Simulation summary

Calculations on Si1 Tc2 W7 [No. 123] with r2SCAN yield a conventional cell volume of 151.7 Å³ and a number of formula units Z of 1.

With PET-OMAD-S (machine-learned potential), we obtain for heazlewoodite-type Ni3Se2 a conventional cell volume (hexagonal axes) of 217.4 Å³ and a number of atoms in the cell of 15.

Calculations on TlF [Fm-3m] with PBE yield a conventional cell volume of 185.7 Å³ and a number of formula units Z of 4.

Calculations on orthorhombic NiSi [No. 62] with PBEsol yield a conventional cell volume of 94.40 Å³ and a number of atoms in the cell of 8.